{"formula": "cubic zinc telluride", "case": "Zn vacancy defect, defect formation energy minimized over growth conditions", "xc": "r²SCAN+rVV10 with HSE06 band edges", "remark": "further charges may be stable", "charge-state +2 formation energy (E_F at the VB maximum) [eV]": 2.20, "charge-state -1 formation energy (E_F at the VB maximum) [eV]": 1.88, "charge-state -2 formation energy (E_F at the VB maximum) [eV]": 2.54}